{"compound": "HfTa2Pt2S10", "space_group": "C2/m", "system": "at 4.5 GPa", "method": "rev-vdW-DF2", "reflectance at 589 nm [%]": 40.05, "refractive index at 589 nm": 3.287, "extinction coefficient at 589 nm": 1.885, "refractive index at 193 nm": 2.219, "extinction coefficient at 193 nm": 1.695}
{"compound": "Cd1 S1 Se1 Sn1", "space_group": "P2/m", "system": "(001) in-plane biaxial strain of -2.4%, no out-of-plane cell relaxation", "method": "DFT-PBEsol", "reflectance at 589 nm [%]": 42.49, "refractive index at 589 nm": 3.640, "refractive index at 193 nm": 1.033, "extinction coefficient at 193 nm": 1.951}